r2SCAN+rVV10 run on RbI3 (Pnma), self-trapped electron finished: self-trapping energy = 0.95 eV, energy level below the conduction band minimum = 1.78 eV, structural distortion energy ΔE_dist = 0.83 eV, migration barrier = 0.37 eV
r²SCAN run on Cu₂BaGeS₄ (P3₁21), self-localized electron (remark: no self-trapped carrier was found) finished: self-trapping energy = 0.00 eV